DFT results

Formula & Symmetry & Case & Theory & Remark & Result \\
\hline
monoclinic Be2Si2As3P & C2, No. 5 & Vac_Be center, in the growth environment that most promotes this defect & r²SCAN with HSE06 band edges & further charges may be stable & formation energy with Fermi level at valence band top (charge +2) 2.29 eV; formation energy with Fermi level at valence band top (charge 0) 2.48 eV; formation energy with Fermi level at valence band top (charge -1) 2.82 eV; formation energy with Fermi level at valence band top (charge -2) 3.55 eV \\
BeZnSi2As4 & I-4 & As vacancy, in the growth that favours it most & r²SCAN with HSE06 band edges & - & formation energy with Fermi level at valence band top (charge +1) 2.06 eV; formation energy with Fermi level at valence band top (charge 0) 2.63 eV; formation energy with Fermi level at valence band top (charge -1) 3.35 eV \\